Calculations on the MnSrSeO6 (11-20) surface (space group P312, no. 149) (terminated by O over O and O, from the bulk band edges) with r2SCAN+U yield a surface ionisation energy of 7.49 eV. With DFT-r2SCAN, we obtain for Cs2AcLaSe4 (space group P2/m) (remark: doubtful) a hole effective mass (harmonic mean over directions) of 0.686 m_0. Calculations on Li3CmAs2 (space group P-3m1) with DFT-r2SCAN yield an electric field gradient Vzz at As of 1.07 ×10²¹ V/m², an EFG asymmetry (As) of 0.00, an As NQCC (absolute value) of 8.07 MHz and a highest zero-field quadrupole resonance frequency of the As nuclei of 4.03 MHz. With DFT-r2SCAN, we obtain for Ag2Sr5O8 (space group I4/mmm, no. 139) a highest longitudinal-optic (LO) polar mode frequency of 600 cm⁻¹. Calculations on SnGaY (space group P3m1, no. 156) with DFT-r2SCAN yield an enthalpy of formation of -0.62 eV per atom. Calculations on PtPd2Ti2 (space group Cmcm, no. 63) with DFT-r2SCAN yield an average QTAIM atomic volume of Ti of 9.6 Å³, an average QTAIM atomic volume of Pd of 17.7 Å³ and an average QTAIM atomic volume of Pt of 22.2 Å³. Calculations on 2H-niobium disulfide with optB86b-vdW yield an average volume per atom of 19.0 Å^3/atom. With DFT-r2SCAN, we obtain for Ba2YbCu4O8 (space group Cmmm) an electric field gradient Vzz at Ba of 10.7 ×10²¹ V/m², an EFG asymmetry (Ba) of 0.58, a Ba NQCC (absolute value) of 61.0 MHz and a highest zero-field quadrupole resonance frequency of the Ba nuclei of 32.2 MHz. With isotropic Eliashberg theory in r2SCAN, we obtain for alpha-molybdenum disilicide a Tc (isotropic Migdal–Eliashberg) of 0.0 K. Calculations on IrRh2MnO8 (space group Cmmm, no. 65) with r2SCAN+U yield a stiffness coefficient c44 of 110 GPa, a stiffness coefficient c55 of 138 GPa and a stiffness coefficient c66 of 27.4 GPa. With DFT-r2SCAN, we obtain for InAu4P10 (space group R3m, no. 160) (remark: metallic, and in good metals electrons carry most of the heat) a bulk-to-shear modulus ratio of 2.13, a longitudinal sound velocity of 4.66 km/s, a transverse speed of sound of 2.50 km/s, an average speed of sound of 2.80 km/s, a Debye temperature of 310 K and a κ_min of 0.75 W/m-K. With BLYP, we obtain for CsCl-type CsBr (space group Pm-3m) an average volume per atom of 46.1 Å^3/atom. Calculations on MoCr2WTi2 (space group C2/m, no. 12) with rVV10 (remark: doubtful: it includes the strain energy of another functional's geometry) yield an enthalpy of formation of 0.01 eV per atom. Calculations on CaTe (calcium telluride) (space group P6_3/mmc, no. 194) with r2SCAN+rVV10 yield an electron band mass of 0.43 m_0. With DFT-r2SCAN, we obtain for Pt2Mg3Ba (space group C2/m, no. 12) an interband contribution to ε2 at 3 eV of 7.9 and an interband contribution to ε2 at 5 eV of 3.6. With DFT-HSE06, we obtain for Sc3MnSe6 (space group R-3, no. 148) a calculated electronic band gap of 0.50 eV. With DFT-r2SCAN, we obtain for CaAgK2F6 (space group P4/mmm, no. 123) a mean combined spin moment of each Ag atom and the polarization it induces of 0.95 μB. Calculations on PtAsTe4 (space group C2/m, no. 12) with r2SCAN+rVV10 yield a density of states at the Fermi level with spin-orbit coupling of 0.39 per eV per atom. Calculations on W4Gd2O15 (space group P-1, no. 2) with DFT-r2SCAN yield a stiffness coefficient c11 of 68.5 GPa, a stiffness coefficient c12 of 43.3 GPa, a stiffness coefficient c13 of 49.7 GPa, a stiffness coefficient c22 of 135 GPa, a stiffness coefficient c23 of 56.9 GPa and a stiffness coefficient c33 of 129 GPa. With r2SCAN+rVV10, we obtain for ThMn2LaTe8 (space group P4mm, no. 99) an enthalpy of formation of -0.97 eV per atom. Calculations on the Ga3IrY2 (10-10) surface (space group P6_3/mmc, no. 194) (14.1 Å film) with DFT-r2SCAN yield a calculated electronic band gap of 0.00 eV. Calculations on KScGeTe3 (space group P21/m) with r2SCAN+rVV10 yield an average volume per atom of 32.5 Å^3/atom. With DFT-HSE06, we obtain for Y2O2Se (yttrium oxyselenide) (space group P-3m1, no. 164) a calculated electronic band gap of 3.20 eV. With HSE06+D3, we obtain for PbAl2Br6 (space group R3, no. 146) (on the lattice of Ga2PbBr6) a mean nearest-neighbour distance of 2.446 Å and a mean Al-site bond distance (CN = 4) of 2.395 Å.